Simulation summary

rhombohedral Li4Tm3ScSe8 (space group R-3m, rhombohedral) / DFT-r2SCAN / formation energy per atom -1.92 eV per atom